When CaIrAs (Cmcm) is calculated with r²SCAN, the elastic constant (C11) is 213 GPa, the elastic constant (C12) is 87.6 GPa, the elastic constant (C13) is 79.2 GPa, the elastic constant (C22) is 140 GPa, the elastic constant (C23) is 40.1 GPa and the elastic constant (C33) is 264 GPa. We ran r²SCAN on Mn2RuIr (P4/mmm) and found that its states at the Fermi level is 0.70 per eV per atom. We ran r²SCAN on the Mössbauer hyperfine parameters of 119Sn in SnNiCa (C2/m, no. 12) and found that its isomer shift against CaSnO3 or SnO2 (Sn) is 1.86 mm/s, its quadrupole splitting (Sn) is 1.75 mm/s, its field gradient Vzz (Sn) is 18.4 ×10²¹ V/m² and its field gradient's asymmetry (Sn) is 0.99. We ran r²SCAN on U2V2O11 (P21/c) and found that its field gradient Vzz (U) is 86.9 ×10²¹ V/m², its field gradient's asymmetry (U) is 0.27, its field gradient Vzz (V) is 4.00 ×10²¹ V/m², its field gradient's asymmetry (V) is 0.76, its quadrupole coupling size (V) is 5.03 MHz and its highest NQR line (V) is 1.01 MHz. When n-type carriers in Sn2AuAs3 (Cc, no. 9) is calculated with HSE06+SOC, the highest power factor over relaxation time (with a coefficient of at least 100 microvolt per K, 900 K) is 49 ×10¹⁰ W/(m K² s). We ran r²SCAN with HSE06 band edges on Pb on CdSe(0001) (remark: this method failed a lab check: a barrier's change between two contacts on one III–V crystal; this method failed a lab check: a barrier's change between two nitrides or other such compounds on Si or Ge) and found that its electron barrier is -0.25 eV and its hole barrier is 1.66 eV. We ran r²SCAN+U+rVV10 on Mn(H2PO4)2·2H2O(100) (P2_1/c, no. 14) (terminated by half a layer of O over H, from the bulk band edges) and found that its surface ionization energy is 7.14 eV. We ran r²SCAN+U+rVV10 on CoO2 (P-3c1, no. 165) and found that its net moment is 0.00 μB/atom. When VGaFe2O6 (Pna2_1, no. 33) is calculated with r²SCAN+U, the net moment is 0.00 μB/atom. We ran r²SCAN on NiAsF (P2_1, no. 4) and found that its shear modulus is 40.7 GPa, its Young's modulus is 107 GPa, its Poisson ratio is 0.32, its density is 5.88 g/cm³, its hydrostatic bulk modulus is 96.3 GPa and its universal anisotropy index is 0.66. When holes in Th3P4-type Hf3N4 is calculated with r²SCAN+SOC, the Seebeck coefficient at 600 K (doping 1e+18 per cm³) is 611 μV/K, the Seebeck coefficient at 600 K (doping 1e+19 per cm³) is 414 μV/K, the Seebeck coefficient at 600 K (doping 1e+20 per cm³) is 225 μV/K and the Seebeck coefficient at 600 K (doping 1e+21 per cm³) is 93 μV/K. When Fe4HfSi2(121) (Pnnm, no. 58) is calculated with r²SCAN, the work function is 4.37 eV. We ran r²SCAN on Ga3YSr (Cmcm, no. 63) and found that its volume is 24.7 Å³/atom. When Zn2MgNF3(001) (P4/mmm, no. 123) is calculated with r²SCAN, the surface energy is 0.50 J/m2. We ran r²SCAN on CsCl-type RuHf and found that its electron phonon coupling lambda is 0.11, its three lowest branches share of lambda is 39 %, its superconducting temperature is 0.00 K, its superconducting temperature anisotropic is 0.00 K, its Sommerfeld coefficient with phonon enhancement is 0.89 mJ/(K² mol of formula units) and its states of both spins at Fermi level is 0.17 per eV per atom. When SnCu2Zr2SiAs2 (P-4m2, no. 115) is calculated with r²SCAN, the states at Fermi level with spin-orbit coupling is 0.14 per eV per atom.